First-principles data

compound  space group  case  method  result
Be2 N3 P1  Cmc21  -  r2SCAN  strongest Raman line 1017 cm-1; strongest Raman line percent of area 24; strongest Raman line efficiency 53 ×10⁻⁹ per cm per sr; total Raman efficiency 220 ×10⁻⁹ per cm per sr; mean electronic permittivity 4.34
Rh2 Y1 Zn4  P42/mnm  -  r2SCAN  interband ε2 (3 eV) 12; interband ε2 (5 eV) 5.4
orthorhombic InS  -  Be_S defect, 1 in every 16 substituted  PBEsol  substitution energy 3.25 eV
Al1 Ca4 Mg3  P4/mmm  -  r2SCAN  width of hyperbolic range 0.00 eV; mean interband ε2 from 800 to 2500 nm 17
I3 In1 O9  R-3  -  HSE06  theoretical layer band gap 5.11 eV
Ge6 Rh7 Zr4  Im-3m  -  r2SCAN  plasma energy 2.1 eV; root mean square Fermi speed 0.29 ×10⁶ m/s; coupling weighted logarithmic mean phonon energy 17 meV; coupling weighted root mean square phonon energy 19 meV; lambda times mean square phonon energy 130 meV²; phonon energy below which half of lambda lies 18 meV
Fe3CoAl4  P4/mmm  -  r2SCAN+DMFT at 600 K with a fixed double counting, paramagnetic  paramagnet's gap by DMFT 0.0 eV; largest instantaneous local moment along one axis by DMFT 1.88 μB; paramagnet's largest lasting local moment along one axis by DMFT 1.10 μB
HgIn5Br6  C2/m  -  HSE06  sizes of the largest moments within atomic spheres (In) 0.28 μB
O9 P3 Sc1  Cc  V_P^0 defect, Wyckoff 4a, (x, y, z) = (0.25, 0.31, 0.26), P-rich chemical potentials  r2SCAN  unrelaxed formation energy 16.12 eV; change of net moment 1 μB
Nb6 O16 Sr1  Amm2  CB electrons  r2SCAN+SOC  Seebeck coefficient at 300 K (doping 1e+18 per cm³) -542 μV/K; Seebeck coefficient at 300 K (doping 1e+19 per cm³) -349 μV/K; Seebeck coefficient at 300 K (doping 1e+20 per cm³) -184 μV/K; Seebeck coefficient at 300 K (doping 1e+21 per cm³) -42 μV/K
SiBr2F10  P21/c  -  r2SCAN+SOC  valence spin splitting 0.00 meV; valence spin splitting coefficient α 0.00 eV Å; conduction spin splitting 0.00 meV; conduction spin splitting coefficient α 0.00 eV Å
B1 Sc1  Pnma  -  r2SCAN  density 3.43 g/cm³; energy above competing phases 105 meV/atom; cohesive energy 5.68 eV/atom; states at Fermi level 0.35 per eV per atom